- BaTh4(AsO4)6 (C2): r2SCAN volume of the unit cell (70 atoms) 1049 Å³
- Ti$_{4}$Ta$_{5}$O (Immm): r2SCAN volume of the unit cell (Z = 2) 323.8 Å³, volume per atom 16.19 Å³
- BaAlCuS$_{3}$ (Cmcm): r2SCAN volume of the unit cell (24 atoms) 482.5 Å³
- TiNb2CN2 (P-3m1): PBE volume of the unit cell 63.50 Å³, number of formula units Z 1, volume per atom 10.58 Å³
- titanium(IV) sulfide (Pbca): r2SCAN volume of the unit cell 416.2 Å³, number of formula units Z 8, volume per atom 17.34 Å³
- Ti$_{8}$Re (I4/mmm): r2SCAN volume of the unit cell 302.2 Å³, number of atoms in the cell 18
- RbSn$_{4}$O$_{8}$ (I4/m): r2SCAN volume of the unit cell 376.2 Å³, number of formula units Z 2
- ordered GaTe$_{0.125}$Se$_{0.5}$S$_{0.375}$ (P3m1): HSE06+D3 volume of the unit cell 393.0 Å³, number of atoms in the cell 16
- GaSiGe$_{2}$C$_{3}$N (Pm): r2SCAN volume of the unit cell 90.97 Å³, number of formula units Z 1
- CoPt$_{2}$Al$_{2}$ (Imm2): PBEsol volume of the unit cell (Z = 2) 136.1 Å³, volume per atom 13.61 Å³
- Mg$_{6}$Zr$_{2}$C (P$\bar{3}$m1): r2SCAN volume of the unit cell 191.5 Å³, number of formula units Z 1, volume per atom 21.28 Å³
- MnP-type rhodium monoarsenide: r2SCAN+rVV10 volume of the unit cell 123.6 Å³, number of atoms in the cell 8, volume per atom 15.45 Å³
- Cd$_{2}$SeTe (P3m1): PBE volume of the unit cell 263.8 Å³, number of formula units Z 2
- Pb$_{3}$SeTe$_{2}$ (P$\bar{3}$m1): r2SCAN volume of the unit cell (6 atoms) 198.0 Å³
- Ni$_{2}$(O$_{3}$)(SO$_{4}$) (Pmn2$_{1}$): r2SCAN+U volume of the unit cell (20 atoms) 206.8 Å³
- MgIn$_{2}$ (Cmmm): PET-OMAD-S (machine-learned potential) volume of the unit cell (6 atoms) 142.6 Å³
- SrCa(TeO$_{3}$)$_{2}$ (P1): r2SCAN volume of the unit cell 165.5 Å³, number of formula units Z 1, volume per atom 16.55 Å³
- Sc$_{3}$AsS$_{2}$ (P$\bar{3}$m1): r2SCAN volume of the unit cell (6 atoms) 111.9 Å³, volume per atom 18.65 Å³
- rock-salt ZrN (Fm-3m): MS2 volume of the unit cell (8 atoms) 95.68 Å³, volume per atom 11.96 Å³
- CuInZrSe$_{2}$S (Cmcm): r2SCAN volume of the unit cell 536.9 Å³, number of formula units Z 4, volume per atom 22.37 Å³
- Ba$_{3}$Pd(PF$_{6}$)$_{8}$ (Amm2): HSE06+D3 volume of the unit cell 1847 Å³, number of formula units Z 2
- SrPbSn$_{2}$O$_{6}$ (I$\bar{4}$2m): PBEsol volume of the unit cell (Z = 2) 267.3 Å³
- Bi2SSeTe (R3m): PBE+D3(BJ) volume of the unit cell (hexagonal axes) 429.3 Å³, number of formula units Z 3
- RbNa$_{3}$SnO$_{3}$ (P$\bar{3}$): r2SCAN volume of the unit cell 362.4 Å³, number of atoms in the cell 16
- Zr$_{2}$GeAs$_{3}$ (P$\bar{4}$m2): r2SCAN volume of the unit cell 114.3 Å³, number of formula units Z 1
- Sr$_{2}$CaCr$_{3}$Ni$_{3}$P$_{6}$ (F222): PBEsol volume of the unit cell 975.1 Å³, number of formula units Z 4, volume per atom 16.25 Å³
- InGa$_{5}$P$_{6}$ (P3m1): GFN1-xTB (tight binding) volume of the unit cell (12 atoms) 274.8 Å³
- HfAuAgZn (F$\bar{4}$3m): HSE06 volume of the unit cell (Z = 4) 280.9 Å³
- Ba$_{2}$WCuO$_{6}$ (I4/mmm): PBEsol volume of the unit cell 264.8 Å³, number of formula units Z 2
- AgCl$_{4}$ (C2/m): r2SCAN+rVV10 volume of the unit cell 540.8 Å³, number of formula units Z 4
- ordered InP$_{0.875}$As$_{0.125}$ (P3m1): GFN1-xTB (tight binding) volume of the unit cell 429.2 Å³, number of atoms in the cell 16
- Sc$_{2}$MgTi (P4/mmm): r2SCAN volume of the unit cell 89.68 Å³, number of atoms in the cell 4